First-principles data

| compound | space group | theory | net magnetization [μB/atom] |
|---|---|---|---|
| NbMnLaSrO$_{6}$ | Pc, monoclinic | r2SCAN | 0.00 |
| TiZrSr$_{2}$O$_{6}$ | P2$_{1}$/c, monoclinic | r2SCAN | 0.00 |